| crystal | space group | functional | result |
|---|---|---|---|
| tetragonal intermetallic Rh3PdAl4 | P4/mmm | r2SCAN | unscreened plasma frequency 4.70 eV; root mean square (RMS) electron velocity on the Fermi surface 6.11 ×10⁵ m/s; interconnect figure of merit ρλ 15.9 ×10⁻¹⁶ Ω m²; minimum unscreened plasma frequency 4.30 eV; max. plasma freq. 5.41 eV; resistivity scaling figure of merit ρλ for the best axis 13.8 ×10⁻¹⁶ Ω m² |
| orthorhombic intermetallic Sc5Ir4Ga(151) surface | Cmmm | r2SCAN | E_surf 1.8 J/m2 |
| trigonal Pt2S5SeV | P3m1 | HSE06+SOC | total magnetic moment per atom 0.1 Bohr magnetons per atom |
| rhombohedral Cs3Lu2Cl9 (cesium lutetium chloride) | R-3c | r²SCAN+rVV10 | bandgap pressure coefficient α_P -95.9 meV/GPa; calculated dE_g/d ln V 1.75 eV; calculated direct band gap deformation potential ∂E_g,dir/∂ln V 1.75 eV; hydrostatic bulk modulus 18.2 GPa |